Within r²SCAN, the (100) face of Sr2Hf3S8 in C2/m, no. 12 is found to have a surface ionization energy of 6.8 eV.
BiAlCl6 in P21/c, no. 14 was studied in r2SCAN+SOC, where its valence spin splitting equals 0.00 meV, its valence spin splitting coefficient α equals 0.00 eV Å, its conduction spin splitting equals 0.00 meV and its conduction spin splitting coefficient α equals 0.00 eV Å.
InCrSe3 in Pnma, no. 62 was studied in r2SCAN+rVV10, where its net moment equals 0.0 μB per atom.
Sc4RuBi in C2/c, no. 15 was studied in r²SCAN, where its resistivity times mean free path along worst axis equals 70.7 ×10⁻¹⁶ Ω m² and its spin polarisation of current equals -34 %.
Within r²SCAN, TaNbW in Fmm2 is found to have a colour CIELAB (L*) of 79, a colour CIELAB (a*) of 1, a colour CIELAB (b*) of 2 and a colour CIELAB (C*) of 2.
Within r2SCAN+rVV10, a disordered solid solution of Bi1.467Sb0.533Te3 in R-3m, no. 166 is found to have an energy of formation of -0.2 eV per atom.
Sr2CaGa2P4 in P1, no. 1 (uniaxial [100] strain of +1.5%) was studied in r²SCAN, where its longest distance from Ga to its first shell of neighbours equals 2.454 Å.
Within r²SCAN, Zr2TiNiPd3As4 in Pm is found to have a mean Bader charge (Zr) of 1.66 e, a mean Bader charge (Ti) of 1.49 e, a mean Bader charge (Ni) of -0.10 e, a mean Bader charge (Pd) of -0.49 e and a mean Bader charge (As) of -0.81 e.
a CaPtO3 (010)/LaScO3 (111) junction was studied in r2SCAN+rVV10, where its shortest distance across equals 2.18 Å and its interface dipole equals -1.58 eV.
Sn on In's site next to a vacancy of In in bixbyite In2O3 in Ia-3 was studied in r²SCAN (remark: the host may rearrange around Sn_In–v_In(+1)), where its transition level above valence band (+1/-2) equals 1.04 eV.
Fe_In in InP was studied in r2SCAN, against HSE06's band edges, where its defect's acceptor level, above the valence-band top equals 0.94 eV and its defect's deepest level, from the nearer band edge equals 0.41 eV.
Within r²SCAN, FeCo2As3 in Pnma is found to have an energy of formation of -0.1 eV per atom.